Computed values

tetragonal Y3Fe2 (P4/mbm) by DFT-r2SCAN -> nearest neighbours (Fe–Fe) 2.34 Å, nearest neighbours (Y–Fe) 3.01 Å
monoclinic Cs3NaTc2O8 (C2/m) by DFT-r2SCAN -> nearest neighbours (Tc–O) 1.75 Å, nearest neighbours (Na–O) 2.51 Å, nearest neighbours (Cs–O) 2.93 Å
RbKAsH (Cm) by r2SCAN+rVV10 -> nearest neighbours (As–H) 1.53 Å, nearest neighbours (K–H) 2.59 Å, nearest neighbours (Rb–H) 2.78 Å
Ca5PbS6 (C2/m) by DFT-r2SCAN -> nearest neighbours (Ca–S) 2.80 Å, nearest neighbours (Pb–S) 2.95 Å
monoclinic Sn(SO3)2 (P2_1/c) by DFT-r2SCAN -> nearest neighbours (S–O) 1.53 Å, nearest neighbours (Sn–O) 2.05 Å
trigonal Cs2NiPuO6 (P-3m1) by r2SCAN+U -> nearest neighbours (Pu–O) 1.97 Å, nearest neighbours (Ni–O) 2.06 Å, nearest neighbours (Cs–O) 3.24 Å
orthorhombic Y2Zr2S7 (Imm2) by DFT-r2SCAN -> nearest neighbours (Zr–S) 2.60 Å, nearest neighbours (Y–S) 2.65 Å
monoclinic Ca2Ir2ZnIn3 (Cm) by DFT-r2SCAN -> nearest neighbours (Ir–Zn) 2.63 Å, nearest neighbours (Ir–In) 2.71 Å, nearest neighbours (Ca–Ir) 2.92 Å
tetragonal Na2RaPb4 (I4/mmm) by DFT-r2SCAN -> nearest neighbours (Pb–Pb) 3.21 Å, nearest neighbours (Na–Na) 3.32 Å, nearest neighbours (Ra–Pb) 3.63 Å
orthorhombic MgNiSnO(PO4)2 (Pnma) by r2SCAN+U -> nearest neighbours (P–O) 1.52 Å, nearest neighbours (Sn–O) 1.97 Å, nearest neighbours (Mg–O) 2.02 Å, nearest neighbours (Ni–O) 2.05 Å
La2Pd4Ga3Sb (P-4m2) by DFT-r2SCAN -> nearest neighbours (Pd–Ga) 2.49 Å, nearest neighbours (Pd–Sb) 2.64 Å, nearest neighbours (La–Pd) 3.33 Å
monoclinic NaTa(AsO4)2 (C2/m) by DFT-r2SCAN -> nearest neighbours (As–O) 1.62 Å, nearest neighbours (Ta–O) 1.94 Å, nearest neighbours (Na–O) 2.38 Å
monoclinic CuCrF5 (C2/m) by r2SCAN+U -> nearest neighbours (Cu–F) 1.86 Å, nearest neighbours (Cr–F) 1.90 Å
tetragonal Pd7ZnAs2 (I4/mmm) by DFT-r2SCAN -> nearest neighbours (Pd–As) 2.47 Å, nearest neighbours (Pd–Pd) 2.76 Å, nearest neighbours (Pd–Zn) 2.76 Å
orthorhombic Cs (Cmcm) by DFT-r2SCAN -> nearest neighbours (Cs–Cs) 5.58 Å
KLi2VS4 (Ama2) by r2SCAN+rVV10 -> nearest neighbours (V–S) 2.12 Å, nearest neighbours (Li–S) 2.37 Å, nearest neighbours (K–S) 3.42 Å